Simulation summary

| formula | symmetry | theory | result |
|---|---|---|---|
| cubic LaRhB | P2₁3, #198 | r2SCAN | total magnetic moment per formula unit 0.00 μB |
| rhombohedral InGeTe₃ | R3̄, #148 | PBEsol | net moment 0.00 μB/formula unit |